First-principles data

Formula & Space group & Case & Functional & Median mean free path of heat-carrying phonons [nm] & v$_{median}$ of heat-carrying phonons [km/s] & Median relaxation time of heat-carrying phonons [ps] \\
\hline
strontium chromium vanadium oxide (SrCrVO$_5$) & C2/c, monoclinic & T/K = 300 & r2SCAN+U & 15 & 3.0 & 4.4 \\